DFT results

Task: estimate the HSE06 hybrid DFT result for the Sn 3d5/2 XPS peak of perovskite calcium stannate.
Answer: binding energy from the valence band top 480.56 eV

Q: What does r2SCAN meta-GGA give for the O 1s XPS peak of O11Ta2W2 [R-3m] (reference: IrO2, in space group 136)?
A: The binding energy from the valence band top is 528.11 eV, the binding energy shift is -1.89 eV, the initial state part of the shift is -3.42 eV and the screening part of the shift is 1.54 eV.

Q: What does HSE06 hybrid DFT give for the S 2p3/2 XPS peak of berndtite (tin disulfide) [P-3m1]?
A: The binding energy from the valence band top is 159.71 eV.

Task: estimate the HSE06 hybrid DFT result for the O 1s XPS peak of orthorhombic barium orthosilicate.
Answer: binding energy from the valence band top 526.57 eV

Q: What does HSE06 hybrid DFT give for the O 1s XPS peak of copper molybdate-III [P-1]?
A: The binding energy from the valence band top is 526.80 eV.

Task: estimate the HSE06 hybrid DFT result for the Ba 3d5/2 XPS peak of double perovskite barium indium niobate.
Answer: binding energy from the valence band top 773.09 eV

Task: estimate the r2SCAN meta-GGA result for the Pb 4f XPS peak of Pb2ZrTiO6 (PZT 50/50) [I4mm] (reference: lead, in space group 225).
Answer: binding energy from the valence band top 136.72 eV, binding energy shift -0.18 eV, initial state part of the shift -1.70 eV and screening part of the shift 1.52 eV

Q: What does HSE06 hybrid DFT give for the Ge 3d5/2 core level of kesterite Cu2ZnGeS4 [I-4]?
A: The binding energy from the valence band top is 30.06 eV.

Q: What does r2SCAN meta-GGA give for the Mg 2p XPS peak of trirutile magnesium antimonate (reference: magnesium, in space group 194)?
A: The binding energy from the valence band top is 47.75 eV, the binding energy shift is -1.75 eV, the initial state part of the shift is -4.00 eV and the screening part of the shift is 2.25 eV.

Q: What does HSE06 hybrid DFT give for the Cd 3d5/2 XPS peak of defect chalcopyrite cadmium indium telluride [I-4]?
A: The binding energy from the valence band top is 402.17 eV.

Q: What does HSE06 hybrid DFT give for the O 1s XPS peak of SrTa2O6 (strontium metatantalate) [Pnma]?
A: The binding energy from the valence band top is 526.34 eV.

Q: What does HSE06 hybrid DFT give for the S 2p3/2 XPS peak of MgRbS3Sm [P2_1/m]?
A: The binding energy from the valence band top is 159.46 eV.

Task: estimate the r2SCAN meta-GGA result for the Bi 4f XPS peak of BGO (bismuth germanate) (reference: bismuth, in space group 166).
Answer: binding energy from the valence band top 157.17 eV, binding energy shift 0.17 eV, initial state part of the shift -1.35 eV and screening part of the shift 1.52 eV

Task: estimate the r2SCAN meta-GGA result for the Sn 3d XPS peak of SnNb2O6 (tin niobate) [C2/c] (reference: white tin, in space group 141).
Answer: binding energy from the valence band top 485.13 eV, binding energy shift 0.23 eV, initial state part of the shift -1.38 eV and screening part of the shift 1.61 eV

Q: What does r2SCAN meta-GGA give for the O 1s core level of β-Y2Si2O7 [C2/m] (reference: IrO2, in space group 136)?
A: The binding energy from the valence band top is 528.61 eV, the binding energy shift is -1.39 eV, the initial state part of the shift is -3.97 eV and the screening part of the shift is 2.58 eV.

Task: estimate the r2SCAN meta-GGA result for the O 1s XPS peak of aeschynite-type calcium metatantalate (reference: IrO2, in space group 136).
Answer: binding energy from the valence band top 527.70 eV, binding energy shift -2.30 eV, initial state part of the shift -3.82 eV and screening part of the shift 1.51 eV